First-principles data

| Formula | Symmetry | Theory | Vibrational entropy (50 K) [J/(mol K)] | Vibrational entropy (100 K) [J/(mol K)] | Vibrational entropy (200 K) [J/(mol K)] | Vibrational entropy (298 K) [J/(mol K)] | Vibrational entropy (600 K) [J/(mol K)] | Vibrational entropy (1000 K) [J/(mol K)] |
|---|---|---|---|---|---|---|---|---|
| C8H4CuN4NiS4 | P42/mmc, No. 131 | r2SCAN+rVV10 | 42 | 99 | 211 | 306 | 543 | 768 |